{"formula": "TmFe6Ga6", "sg": "Immm", "xc": "r²SCAN", "elastic stiffness constant C44 [GPa]": 51.0, "elastic stiffness constant C55 [GPa]": 78.8, "elastic stiffness constant C66 [GPa]": 56.9}